| Compound | Space group | Theory | Result |
|---|---|---|---|
| Ba$_2$BiSn$_6$ | P$\bar{3}$m1 | DFT-r2SCAN | shortest Sn–Sn bond length 3.08 Å; NN Sn–Bi separation 3.26 Å; NN Ba–Sn separation 3.70 Å |
| Ni$_3$S$_{16}$Ta$_4$ | C2/m | r2SCAN+rVV10 | NN Ni–S separation 2.26 Å; NN Ta–S separation 2.31 Å |
| monoclinic Na$_2$HoTmSe$_4$ | P2/m, No. 10 | r2SCAN+rVV10 | NN Tm–Se separation 2.82 Å; NN Ho–Se separation 2.84 Å; NN Na–Se separation 2.98 Å |
| CaPdSr$_2$ | Cmcm | DFT-r2SCAN | NN Ca–Pd separation 2.90 Å; NN Sr–Pd separation 3.22 Å |
| AlCoIrMn | F$\bar{4}$3m | DFT-r2SCAN | NN Co–Al separation 2.57 Å; NN Mn–Co separation 2.57 Å; NN Mn–Ir separation 2.57 Å |
| Cl$_4$GdH$_2$Tm | P$\bar{6}$m2 | r2SCAN+rVV10 | NN Gd–H separation 2.14 Å; NN Tm–H separation 2.14 Å; NN Tm–Cl separation 2.74 Å; NN Gd–Cl separation 2.79 Å |
| Ag$_4$Sr$_5$Zn | P4/mmm | DFT-r2SCAN | NN Sr–Zn separation 3.36 Å; NN Sr–Ag separation 3.37 Å |
| ordered Hf$_{1.5}$Zr$_{0.5}$C | R$\bar{3}$m | DFT-r2SCAN | NN Hf–C separation 2.26 Å; NN Zr–C separation 2.30 Å |
| CoLa$_3$Si$_3$ | P$\bar{1}$ | DFT-r2SCAN | NN Co–Si separation 2.32 Å; shortest Si–Si bond length 2.45 Å; NN La–Co separation 2.95 Å; NN La–Si separation 2.99 Å |
| PtSi$_3$Sr$_2$ | Fmmm | DFT-r2SCAN | NN Pt–Si separation 2.38 Å; NN Sr–Si separation 3.32 Å |
| Sr4CuRu3O12 | I4/mmm | r2SCAN+U | NN Ru–O separation 1.90 Å; NN Cu–O separation 1.94 Å; NN Sr–O separation 2.77 Å |
| C$_{19}$H$_{11}$F$_3$FeO$_4$ | P$\bar{1}$ | r2SCAN+rVV10 | NN H–C separation 1.08 Å; NN C–O separation 1.14 Å; NN C–F separation 1.34 Å; shortest C–C bond length 1.39 Å; NN Fe–C separation 1.75 Å |
| Bi$_2$MgSr | I4/mmm | r2SCAN+rVV10 | NN Mg–Bi separation 2.96 Å; shortest Bi–Bi bond length 3.25 Å; NN Sr–Bi separation 3.51 Å |
| SrRu2O6 | P63/mcm | DFT-r2SCAN | NN Ru–O separation 1.94 Å; NN Sr–O separation 2.53 Å |
| Ta3V2Mo | Cmmm | DFT-r2SCAN | NN Ta–Mo separation 2.74 Å; NN Ta–V separation 2.75 Å |
| B$_4$O$_7$Rb$_2$ | P$\bar{1}$ | DFT-r2SCAN | NN B–O separation 1.36 Å; NN Rb–O separation 2.75 Å |
| CuPd$_6$Se$_2$ | Fmmm | DFT-r2SCAN | NN Pd–Se separation 2.51 Å; NN Pd–Cu separation 2.60 Å |
| La2InGaSe5 | Cmc21 | r2SCAN+rVV10 | NN Ga–Se separation 2.38 Å; NN La–Se separation 2.91 Å; NN In–Se separation 3.05 Å |
| IrO$_6$Ra$_2$Y | Fm$\bar{3}$m | DFT-r2SCAN | NN Ir–O separation 1.98 Å; NN Y–O separation 2.24 Å; NN Ra–O separation 2.99 Å |
| Ag$_8$Te | I4/mmm | DFT-r2SCAN | shortest Ag–Ag bond length 2.84 Å; NN Ag–Te separation 3.02 Å |
| Ce3YS4 | Pm-3m | DFT-r2SCAN | NN Ce–S separation 2.87 Å; NN Y–S separation 2.87 Å |
| Ba2AgO2F | R-3m | DFT-r2SCAN | NN Ag–O separation 2.03 Å; NN Ba–O separation 2.53 Å; NN Ba–F separation 2.95 Å |
| CuIn$_5$Y$_3$ | P$\bar{6}$2m | DFT-r2SCAN | NN Cu–In separation 2.84 Å; shortest In–In bond length 2.93 Å; NN Y–Cu separation 2.97 Å |
| CMgSnY$_2$ | P4/mmm | DFT-r2SCAN | NN Mg–C separation 2.20 Å; NN Y–C separation 2.47 Å; NN Y–Sn separation 3.31 Å |
| Ca$_4$MgSr$_5$ | P4/mmm | DFT-r2SCAN | NN Sr–Mg separation 3.61 Å; NN Sr–Ca separation 4.11 Å |
| MnFe | P4/mmm | DFT-r2SCAN | shortest Fe–Fe bond length 2.50 Å; shortest Mn–Mn bond length 2.50 Å |
| AcKS$_4$Si | P2$_1$/m | r2SCAN+rVV10 | NN Si–S separation 2.10 Å; NN Ac–S separation 2.97 Å; NN K–S separation 3.24 Å |
| CuPd$_3$Pt$_2$ | P4/mmm | DFT-r2SCAN | NN Pd–Cu separation 2.61 Å; shortest Pd–Pd bond length 2.76 Å; shortest Pt–Pt bond length 2.76 Å |
| Ag$_2$AuMg$_2$ | C2/m | DFT-r2SCAN | NN Mg–Au separation 2.79 Å; shortest Ag–Ag bond length 2.84 Å |
| C$_{32}$H$_{30}$O$_8$S$_2$ | P$\bar{1}$ | r2SCAN+rVV10 | NN H–O separation 1.01 Å; NN C–H separation 1.08 Å; NN C–O separation 1.23 Å; shortest C–C bond length 1.36 Å; NN C–S separation 1.77 Å |
| MnO$_{12}$Sn$_3$Sr$_4$ | Im$\bar{3}$m | r2SCAN+U | NN Mn–O separation 1.93 Å; NN Sn–O separation 2.00 Å; NN Sr–O separation 2.83 Å |
| As$_3$Ba$_2$Pt$_7$Sc | I$\bar{4}$m2 | DFT-r2SCAN | NN Pt–As separation 2.49 Å; shortest Pt–Pt bond length 2.81 Å; NN Sc–Pt separation 2.81 Å; NN Ba–Pt separation 3.23 Å |